Within r²SCAN, NbVO4 (Pmc21) is found to have an enthalpy of formation of -2.7 eV per atom.
Al4BSb5 (R3m) was studied in r²SCAN+SOC (remark: doubtful: it includes the strain energy of another functional's geometry), where its enthalpy of formation equals 0.0 eV per atom.
the Ag-Cd compound Ag7Cd (Fmmm) was studied in rMS-RPBEl, where its enthalpy of formation equals 0.0 eV per atom.
Within r²SCAN+rVV10, the Ce-Am-Bi compound Ce2AmBi3 (P-3m1) is found to have an enthalpy of formation of -1.0 eV per atom.
Within GGA-PBEsol, Y8Si5C (I-4) is found to have an enthalpy of formation of -0.6 eV per atom.
Within AM05, zinc hexafluorogermanate (P-31c) (remark: doubtful: it includes the strain energy of another functional's geometry) is found to have an enthalpy of formation of -2.3 eV per atom.
ordered Cs1.5Rb0.5CuP (Pm) was studied in LDA, where its enthalpy of formation equals -0.3 eV per atom.
gallium bismuth telluride (Ga3BiTe2) (I4/mmm) was studied in HSE (remark: doubtful: it includes the strain energy of another functional's geometry), where its enthalpy of formation equals -0.1 eV per atom.
cesium lithium ruthenium bromide (Cs2LiRuBr6) (P-3m1) was studied in r²SCAN+rVV10, where its enthalpy of formation equals -1.4 eV per atom.
Within r²SCAN, corrected for spin-orbit coupling, trirutile cobalt tantalate is found to have an enthalpy of formation of -2.7 eV per atom.
MgGa2GeO6 (R3) was studied in HSE (remark: doubtful: it includes the strain energy of another functional's geometry), where its enthalpy of formation equals -2.1 eV per atom.
Within optB86b-vdW, SrAu3Ga2 (P6/mmm) is found to have an enthalpy of formation of -0.5 eV per atom.
pyrite-type osmium ditelluride was studied in PBE+D3, where its enthalpy of formation equals -0.1 eV per atom.
C5H9CdClN2S3 (P-1) was studied in r²SCAN+rVV10, where its enthalpy of formation equals -0.2 eV per atom.
Sc2Ir6P (Fm-3m) was studied in r²SCAN, where its enthalpy of formation equals -0.7 eV per atom.
Within r²SCAN+U, LiCuPu2O8 (Cmmm) is found to have an enthalpy of formation of -2.1 eV per atom.
Within r²SCAN, the Ta-Al compound TaAl7 (Fm-3m) is found to have an enthalpy of formation of -0.1 eV per atom.
V2Ni4Al3Ga3 (I4/mmm) was studied in PET-OMat-S (machine-learned potential), where its enthalpy of formation equals -0.4 eV per atom.
Within r²SCAN+U, bismuth iron oxide (Bi4Fe8O19) (P2/m) is found to have an enthalpy of formation of -1.5 eV per atom.
Within r²SCAN, the Er-Zn-Tl compound ErZnTl (P63/mmc) is found to have an enthalpy of formation of -0.4 eV per atom.
Within r²SCAN, neptunium tantalum oxide (NpTaO4) (P2/c) is found to have an enthalpy of formation of -3.4 eV per atom.
Within optB88-vdW, VW4S6Se4 (P3m1) (remark: doubtful: it includes the strain energy of another functional's geometry) is found to have an enthalpy of formation of -0.6 eV per atom.
Within HSE, Cu2CdGeSeS3 (P1) (P1 order with 50% unlike pairs) is found to have an enthalpy of formation of -0.5 eV per atom.
Within r²SCAN0, calcium orthovanadate (Cmce) is found to have an enthalpy of formation of -3.1 eV per atom. In experiments on Ca3V2O8 (R3c), the formation enthalpy is -3782.5 kJ/mol (298 K).
nickel copper silicide (NiCuSi2) (Pmmn) was studied in r²SCAN, where its enthalpy of formation equals -0.3 eV per atom.
ordered GeSe0.8S0.2 (R3m) was studied in r²SCAN+rVV10, where its enthalpy of formation equals -0.2 eV per atom.
ordered Mg0.2Cd0.4Hg0.4Te (Cm) was studied in PET-OMat-S (machine-learned potential), where its enthalpy of formation equals -0.4 eV per atom.
TiMo3Se2Te6 (P3m1) was studied in rev-vdW-DF2, where its enthalpy of formation equals -0.4 eV per atom.
Within r²SCAN, the Mg-Ti-Al compound Mg16TiAl12 (I-43m) is found to have an enthalpy of formation of 0.0 eV per atom.
CrAu2 (Pnma) was studied in MACE-MPA-0 (machine-learned potential) (remark: not the ground state), where its enthalpy of formation equals 0.1 eV per atom.
Within r²SCAN+U, bismuth iron gallium oxide (Bi2FeGaO6) (P1) is found to have an enthalpy of formation of -1.6 eV per atom.
the Zr-Ta-Pd compound ZrTaPd8 (Cmmm) was studied in WC (remark: doubtful: it includes the strain energy of another functional's geometry), where its enthalpy of formation equals -0.2 eV per atom.